Task: estimate the HSE result for monoclinic ZnAl3 (C2/m, #12).
Answer: unit cell volume (Z = 2) 129.2 Å³ and volume per atom 16.15 Å³

Task: estimate the GGA-PBEsol result for AgAuCdO4 (P-1).
Answer: unit cell volume 174.2 Å³ and number of atoms in the cell 14

Task: estimate the GFN1-xTB (tight binding) result for Al6PAs5 (P3m1).
Answer: unit cell volume (Z = 1) 259.1 Å³

Task: estimate the GGA-PBEsol result for Li2GaBO4 (I-4).
Answer: unit cell volume (Z = 2) 142.6 Å³ and volume per atom 8.913 Å³

Q: What does r²SCAN give for Hf2RuRh (P4/mmm)?
A: The unit cell volume (4 atoms) is 67.71 Å³.

Q: What does GGA-PBE give for trigonal Fe3Ir4Ni2Si3 (P-3m1, #164)?
A: The unit cell volume is 152.8 Å³ and the number of atoms in the cell is 12.

Q: What does PET-OMat-S (machine-learned potential) give for cubic LiCNi3 (Pm-3m, #221)?
A: The unit cell volume (Z = 1) is 52.31 Å³.

Task: estimate the GGA-PBEsol result for orthorhombic BaMgY2O5 (Immm, #71).
Answer: unit cell volume 243.1 Å³ and number of atoms in the cell 18

Q: What does r²SCAN give for cubic Zr6Sn2O (Fm-3m, #225)?
A: The unit cell volume (36 atoms) is 723.6 Å³.

Task: estimate the GGA-PBE result for LuMgZn3 (I-4m2).
Answer: unit cell volume (10 atoms) 190.3 Å³ and volume per atom 19.03 Å³

Q: What does GGA-PBEsol give for hexagonal Ta3C2P (P63/mmc, #194)?
A: The unit cell volume (Z = 2) is 148.3 Å³ and the volume per atom is 12.36 Å³.

Q: What does r²SCAN give for trigonal Ta2MoSiC4 (P3m1, #156)?
A: The unit cell volume is 103.2 Å³, the number of formula units Z is 1 and the volume per atom is 12.89 Å³.

Task: estimate the PBE+D3(BJ) result for rhombohedral MgAl2As2 (R-3m, #166).
Answer: unit cell volume (hexagonal axes, 15 atoms) 319.4 Å³

Q: What does GGA-PBE give for cubic potassium tantalum oxide (Pm-3m, #221)?
A: The unit cell volume is 65.25 Å³ and the number of formula units Z is 1.

Task: estimate the r²SCAN result for rhombohedral Ca3Ni8Cu (R-3m, #166).
Answer: unit cell volume (hexagonal axes) 516.6 Å³ and number of atoms in the cell 36

Task: estimate the PET-OMat-S (machine-learned potential) result for orthorhombic Ti3Mn3InSb (Amm2, #38).
Answer: unit cell volume 265.1 Å³ and number of formula units Z 2

Q: What does HSE give for monoclinic bismuth niobate (C2, #5) (remark: doubtful: two programs disagree under PBEsol)?
A: The unit cell volume (Z = 2) is 186.0 Å³.

Task: estimate the rev-vdW-DF2 result for LiInS2 (Pmn21).
Answer: unit cell volume 185.7 Å³ and number of formula units Z 2

Q: What does r²SCAN give for rhombohedral La2NiOsO6 (R-3, #148)?
A: The unit cell volume (hexagonal axes) is 367.8 Å³ and the number of formula units Z is 3.

Task: estimate the r²SCAN result for cubic MoSeI (F-43m, #216).
Answer: unit cell volume (48 atoms) 1196 Å³

Q: What does r²SCAN give for AcS3 (P63/m)?
A: The unit cell volume is 270.9 Å³ and the number of formula units Z is 2.

Q: What does r2SCAN+rVV10 give for orthorhombic Ca2BeP2 (Pbcm, #57)?
A: The unit cell volume is 411.4 Å³ and the number of atoms in the cell is 20.

Task: estimate the GGA-PBEsol result for tetragonal IrZn8 (I4/mmm, #139).
Answer: unit cell volume 246.1 Å³ and number of formula units Z 2

Task: estimate the HSE result for rhombohedral VFeF6 (R-3, #148).
Answer: unit cell volume (hexagonal axes) 322.6 Å³ and number of formula units Z 3